Computed values

NaYMgWO6 in #4
functional: DFT-r2SCAN
46 component of the elastic stiffness tensor in Voigt notation: -0.1 GPa